First-principles data

formula	space group	case	functional	result
Zr3GeO8(001)/ZnO(10-10) junction	-	-	r2SCAN+rVV10 with HSE06 band edges	valence band discontinuity ΔE_v (positive if higher in Zr3GeO8) -1.08 eV; conduction band discontinuity ΔE_c (positive if higher in Zr3GeO8) 2.11 eV
W2MnB2	P4/mbm	(301) surface	r2SCAN	γ_surf 3.35 J/m^2
FeGdO4	I41/amd	-	r2SCAN+U	net spin moment 1.67 μB per atom
CuAgF2	Pmma	-	PBEsol	average volume per atom 12.1 A^3/atom